- BaRh2SnAs [I4mm]: r2SCAN shear modulus 35.7 GPa, Young's modulus 91.0 GPa, Poisson ratio 0.28, density 7.61 g/cm³, hydrostatic bulk modulus 64.1 GPa, universal anisotropy index 0.81